r2SCAN+rVV10 with HSE06 band edges predicts that a bilayer with SnO on top of BiOI has an electron barrier from the lower sheet into the upper of 2.63 eV.